Crystal  Space group  Theory  Result
Co4N  Pm-3m  PBE  unit cell volume 51.98 Å³; number of atoms in the cell 5; volume per atom 10.40 Å³
Li2LaSi2  P4/mmm  PBEsol  unit-cell volume 98.82 Å³; number of atoms in the cell 5
CsBaLa32As30  P422  r2SCAN  volume of the conventional unit cell (64 atoms) 1742 Å³
cubic cesium tin bromide  -  PBEsol  unit cell volume (5 atoms) 193.1 Å³
ScAlCl6  C2  HSE06+D3  cell volume V 401.6 Å³; number of atoms in the cell 16; volume per atom 25.10 Å³
LiNbO3-type ZnGeO3  R3c  PBE  unit cell volume (hexagonal axes, Z = 6) 300.4 Å³
L12 FePd3  Pm-3m  WC  volume of the conventional unit cell (Z = 1) 56.55 Å³
BaSrLa2Ni2O8  Amm2  r2SCAN  volume of the conventional unit cell 371.4 Å³; number of formula units Z 2
Na2Sb4O11  R-3c  PET-OMat-S+D3(BJ) (machine-learned potential)  unit cell volume (hexagonal axes, Z = 6) 1226 Å³
Cs2CaBr2I2  I4/mmm  PET-OMat-S (machine-learned potential)  unit cell volume 651.8 Å³; number of formula units Z 2; volume per atom 46.56 Å³
NaLiZnSe2  Cm  HSE06  volume of the unit cell (10 atoms) 211.7 Å³; volume per atom 21.17 Å³
arsenopyrite-type RuSbS  -  r2SCAN+rVV10  unit cell volume 219.8 Å³; number of formula units Z 4; volume per atom 18.32 Å³
Zn4SSe3  P-4m2  Stillinger-Weber (force field)  unit cell volume (8 atoms) 176.8 Å³
CoZnAsBr  R3m  PET-MAD-S 1.6 (machine-learned potential)  cell volume V (hexagonal axes, Z = 3) 249.0 Å³
PbSnTeSe  P4/mmm  PBEsol  cell volume (Z = 1) 120.5 Å³
MgAgAl  Imma  HISS  volume of the unit cell (12 atoms) 219.6 Å³; volume per atom 18.30 Å³